triclinic K₂MnInCl₆ in P1̄; r2SCAN+U+rVV10; 3p orbital population per K atom (occupied states): 6.0; occupied K 3p band center relative to the valence band maximum: -13.22 eV; 3d orbital population per Mn atom (occupied states): 5.2; occupied Mn 3d band center relative to the valence band maximum: -3.83 eV; 5s orbital population per In atom (occupied states): 1.4; occupied In 5s band center relative to the valence band maximum: -3.58 eV
tetragonal Ba₄LaO₅ in I4, (130) surface, O-terminated, with Ba₄LaO₃ beneath; r2SCAN; WF: 2.69 eV
KInSe2 in P-3m1; vdW-DF3-opt1; Debye temperature derived from elastic moduli: 238.9 K
monoclinic C₆H₄BrNO₃ in P2₁/c, at a pressure of 1 GPa; r2SCAN+D3(BJ); harmonic average of the effective mass of holes over crystal directions: 1.268 mₑ
Y6GaSe5 in C2/m; r2SCAN; average Bader volume per Y atom: 16.3 Å³; average Bader volume per Ga atom: 34.0 Å³; average Bader volume per Se atom: 32.2 Å³
tetragonal Ta₅MnRu₄ in P4/mmm; r2SCAN; 5d orbital population per Ta atom (occupied states): 3.8; EF-referenced center of mass of the occupied Ta 5d partial DOS: -3.34 eV; 3d orbital population per Mn atom (occupied states): 6.0; EF-referenced center of mass of the occupied Mn 3d partial DOS: -2.27 eV; 4d orbital population per Ru atom (occupied states): 7.3; EF-referenced center of mass of the occupied Ru 4d partial DOS: -3.37 eV
tetragonal Cs₂AsCl₅ in I4mm; r2SCAN; lowest optical phonon frequency at Γ (imaginary shown as negative): 36.97 cm⁻¹; mean electronic dielectric constant ε∞: 2.779; static refractive index n(0) averaged over directions: 1.667; linear birefringence (e-ray index minus o-ray index): -0.133
tetragonal Zn₃P₂; r2SCAN; Zn phonon band center: 125 cm⁻¹; P phonon band center: 275 cm⁻¹
TaNi2Ir in Cmcm; r2SCAN; G: 111 GPa; modulus of elasticity in tension: 294 GPa; lateral contraction ratio ν: 0.32; mass density: 15.7 g/cm3; B: 273 GPa; universal elastic anisotropy index: 0.30
KMn(CO3)F in P-6c2; r2SCAN+U; electron effective mass in the ab plane: 0.60 mₑ; electron effective mass along the c axis: 0.58 mₑ
monoclinic Na₂ZrTeSe₂ in C2/m; r2SCAN+rVV10; EFG tensor eigenvalue Vzz for Se: -2.58 ×10²¹ V/m²; η of the EFG at Se: 0.84
monoclinic Cs₂SnBrCl₃I₂ in Cm; PBE0-1/3 (remark: doubtful: it includes the strain energy of another functional's geometry); energy relative to the Fmm2 ordering: 2.842 meV atom⁻¹